| formula | symmetry | theory | computed E$_g$ (one spin channel) [eV] |
|---|---|---|---|
| Ba2MnAlTe5 | Cmc21 | HSE06 | 1.95 |